Simulation summary

Formula  Symmetry  Functional  Result
tetragonal HfCr4Ga3  P4/mmm  r2SCAN  conventional cell volume 119.7 Å³; number of formula units Z 1
IrRu3O8  Immm  r2SCAN+rVV10  conventional cell volume 248.9 Å³; number of formula units Z 2
tetragonal BaInAlTe4  P4/nbm  PBEsol  volume of the unit cell 504.1 Å³; number of atoms in the cell 14
Ti5Co6Ni  Immm  PBEsol  unit cell volume 290.3 Å³; number of formula units Z 2